HgCdMg₂Te₄ (Cm, no. 8); RPBE; cell volume: 593.9 Å³; number of formula units Z: 2; volume per atom: 37.12 Å³
Ru₂Ge (Pnma, no. 62); GGA-PBEsol; unit cell volume (Z = 4): 163.0 Å³
Ta₂LuYO₈ (C2, no. 5); MACE-MPA-0 (machine-learned potential); volume of the conventional unit cell: 295.8 Å³; number of atoms in the cell: 24
Hg₄K (Cmcm, no. 63); r²SCAN; cell volume V: 610.6 Å³; number of formula units Z: 4